## Cs3VMo2(SO4)6 (space group No. 147)
r2SCAN+U results
volume of the conventional unit cell (36 atoms): 567.0 Å³
volume per atom: 15.75 Å³

## Sc2BiP (space group No. 166)
r²SCAN results
volume of the conventional unit cell (hexagonal axes): 270.8 Å³
number of atoms in the cell: 12

## Cs2RuCl7 (space group No. 225)
r2SCAN+rVV10 results
volume of the conventional unit cell (Z = 4): 1214 Å³

## NbCo2 (space group Fd-3m)
HSE12s results
volume of the conventional unit cell (24 atoms): 297.0 Å³

## SrSe (space group No. 160)
r2SCAN+rVV10 results
volume of the conventional unit cell (hexagonal axes): 367.8 Å³
number of formula units Z: 6

## rock-salt TaC
PW91 results
volume of the conventional unit cell: 89.83 Å³
number of formula units Z: 4
volume per atom: 11.23 Å³

## Co5Ni (space group No. 123)
AM05 results
volume of the conventional unit cell: 61.95 Å³
number of atoms in the cell: 6
volume per atom: 10.32 Å³

## ZnHfO3 (space group R-3)
r²SCAN results
volume of the conventional unit cell (hexagonal axes, 30 atoms): 345.9 Å³

## Ga2AlP3 (space group No. 36)
GGA-PBEsol results
volume of the conventional unit cell (Z = 4): 485.5 Å³

## Zn4SbB3O10 (space group Cm)
GGA-PBE results
volume of the conventional unit cell: 429.1 Å³
number of formula units Z: 2

## HfTiLiCuSn4 (space group No. 25)
PET-OMat-S (machine-learned potential) results
volume of the conventional unit cell: 158.3 Å³
number of atoms in the cell: 8
volume per atom: 19.78 Å³

## Cd5S2Te3 (space group No. 119)
GGA-PBEsol results
volume of the conventional unit cell: 600.9 Å³
number of formula units Z: 2